MgGePb2N4 (space group Aem2) / GGA-PBEsol / conventional cell volume (Z = 4): 487.9 Å³ / volume per atom: 15.25 Å³
Bi4SeTe5 (space group R-3m) / r²SCAN+rVV10 / conventional cell volume (hexagonal axes, 30 atoms): 1018 Å³
Cs3AsS4 (cesium tetrathioarsenate) (space group I-43m) / r²SCAN / conventional cell volume (Z = 2): 590.1 Å³
Sn3GeHfSiN8 (space group Pm) / GGA-PBE / conventional cell volume (14 atoms): 212.3 Å³
Ti2SiGe (space group C2/m) / GGA-PBEsol / conventional cell volume (8 atoms): 119.1 Å³ / volume per atom: 14.89 Å³
Rb2Mg3SiAs4 (space group C222) / r²SCAN / conventional cell volume: 543.8 Å³ / number of atoms in the cell: 20
AgPdF4 (space group C2/m) / r²SCAN / conventional cell volume (12 atoms): 175.4 Å³ / volume per atom: 14.62 Å³
Nb15SiB16 (space group Cmm2) / r²SCAN / conventional cell volume (64 atoms): 721.9 Å³
trigonal tellurium / BEEF-vdW / conventional cell volume (3 atoms): 112.3 Å³
Pt3HfSe8 (space group P2/m) / PBE+D3(BJ) / conventional cell volume: 257.8 Å³ / number of formula units Z: 1 / volume per atom: 21.48 Å³
FeCo4Ni (space group P3m1) / PET-OMat-S (machine-learned potential) / conventional cell volume (6 atoms): 64.69 Å³ / volume per atom: 10.78 Å³
NiFeB2 (space group I-4m2) / PET-OMat-S (machine-learned potential) / conventional cell volume (Z = 4): 127.6 Å³
ErBaB2O6 (space group R-3) / r²SCAN / conventional cell volume (hexagonal axes): 410.9 Å³ / number of formula units Z: 3 / volume per atom: 13.70 Å³
Pt3CuNi4Co2 (space group C2) / GGA-PBEsol / conventional cell volume (20 atoms): 240.6 Å³
Cd2Mg2S3Se (space group Pmmm) / MACE-MPA-0 (machine-learned potential) / conventional cell volume: 162.2 Å³ / number of formula units Z: 1 / volume per atom: 20.28 Å³
Ca2La2CuAgO8 (space group Amm2) / r²SCAN / conventional cell volume (28 atoms): 372.5 Å³
KNa2H3 (space group Immm) / r²SCAN+D3(BJ) / conventional cell volume (12 atoms): 199.9 Å³
Na2TiCrTe4 (space group P2/m) / r²SCAN / conventional cell volume (Z = 1): 215.4 Å³
Ta2Si (ditantalum silicide) (space group I4/mcm) / HISS / conventional cell volume: 190.2 Å³ / number of formula units Z: 4
RuY2O6 (space group P2/c) / r²SCAN / conventional cell volume (Z = 4): 443.2 Å³
Au4Nb (space group I4/m) / vdW-DF-cx / conventional cell volume (Z = 2): 172.6 Å³
MgGeTi2O6 (space group R3) / GGA-PBE / conventional cell volume (hexagonal axes): 338.0 Å³ / number of atoms in the cell: 30
In2Cu2Te3S (space group C2) / HSE / conventional cell volume: 447.3 Å³ / number of formula units Z: 2
Al6TiCo (space group P-6m2) / r²SCAN / conventional cell volume: 124.6 Å³ / number of atoms in the cell: 8